V<sub>3</sub>Rh/CdS (000-1) interface by DFT (r2SCAN) -> interfacial energy 0.54 J m⁻²
amorphous Ba0.6Zr0.4O1.4 on GaN by dielectric-dependent PBE0 (remark: a learned potential made the glass) -> calculated E<sub>g</sub> (insulator) 5.169 eV
tetragonal erbium pyrogermanate by DFT (r2SCAN) -> average QTAIM atomic volume of Er 12.5 Å^3, average QTAIM atomic volume of Ge 7.9 Å^3, average QTAIM atomic volume of O 14.2 Å^3
Ba<sub>2</sub>ZnScSe<sub>5</sub> in No. 36 by r²SCAN+rVV10 -> principal EFG component V<sub>zz</sub> at the Zn site 3.21 ×10²¹ V/m², zinc electric field gradient (EFG) asymmetry parameter 0.20, magnitude of the Zn quadrupole coupling constant 9.46 MHz, maximum zinc nuclear quadrupole resonance (NQR) frequency 2.82 MHz, principal EFG component V<sub>zz</sub> at the Sc site 1.43 ×10²¹ V/m², scandium electric field gradient (EFG) asymmetry parameter 0.88
Bi3Te4 in R-3m, (10-11) surface, ending in Bi over Te, Te, Bi and Te by r²SCAN+rVV10 -> surface relaxation Δz of the outer Bi atoms (relative to the slab center, outward positive) -0.33 angstrom
LiY<sub>2</sub>Cu<sub>2</sub> in No. 127, at a pressure of 2 GPa by mBEEF -> calculated energy gap 0.00 eV
TiRu<sub>3</sub>Al<sub>2</sub> in No. 123 by DFT (r2SCAN) -> V/N 13.7 Å³/atom
gadolinium titanate (Gd<sub>2</sub>Ti<sub>2</sub>O<sub>7</sub>) in No. 12 by r²SCAN shifted to the HSE06 gap -> refractive index extrapolated to infinite wavelength 1.93, high-frequency relative permittivity 3.74, refractive index at 589 nm 1.97, optical anisotropy Δn in the long-wavelength limit 0.018, birefringence at 589 nm 0.020, Abbe's number 34 [experiment: Gd2Ti2O7 (Fd-3m): refractive index = 2.34 (film, approximate)]